Simulation summary

compound; space group; case; functional; result
tetragonal K4O4Ru; I4/m, #87; -; r²SCAN; maximum local spin magnetic moment μ_spin within a sphere 1.00 μ_B
tetragonal CaClCuO3Sm; P4/nmm, #129; for T = 300 K; r²SCAN; "frequency below which phonons contribute 50% of κL in 100 nm grains 118 1/cm; frequency below which phonons contribute 90% of κL in 100 nm grains 474 1/cm"
Cu2AuSn; Ama2; -; r²SCAN; "optical absorption per unit volume of a small spherical particle in water between 400 and 700 nm 17 μm²/μm³; optical absorption per unit volume of a small spherical particle in water between 700 and 1350 nm 4.0 μm²/μm³"
tetragonal Br4Cl2Fr2Se; I4/mmm, #139; -; r²SCAN+rVV10; "mean Bader charge on francium atoms 0.87 e; mean Bader charge on selenium atoms 1.01 e; mean Bader charge on bromine atoms -0.42 e; mean Bader charge on chlorine atoms -0.52 e"
tetragonal Ir5Sn7; I4mm, #107; -; r²SCAN; "maximum phonon wavenumber 228 1/cm; mean vibrational frequency 131 1/cm; ΘD from the first moment of the phonon DOS 251 K; widest gap in the phonon density of states 0 1/cm; zero-point energy 24.4 meV atom⁻¹; heat capacity per unit mass at constant volume and 298 K 0.161 J g⁻¹ K⁻¹"
wurtzite-stannite Cu2CdGeS4; Pmn21; -; r²SCAN; "root mean square displacement (RMSD) of Ge along the crystallographic a axis at 298 K 0.089 angstrom; root-mean-square displacement of germanium atoms along b at 298 K 0.088 angstrom; rms displacement of Ge along c at 298 K 0.086 angstrom; root mean square displacement (RMSD) of S along the crystallographic a axis at 298 K 0.099 angstrom; root-mean-square displacement of sulfur atoms along b at 298 K 0.099 angstrom; rms displacement of S along c at 298 K 0.095 angstrom"
rhombohedral PtB (platinum monoboride); R-3m, #166; -; r²SCAN; density of states at the Fermi level 0.19 per eV per atom
monoclinic Na5O6Pu; C2/m, #12; -; r²SCAN; "average on-site harmonic force constant for sodium 66 N/m; average on-site harmonic force constant for plutonium 822 N/m; average on-site harmonic force constant for oxygen 156 N/m"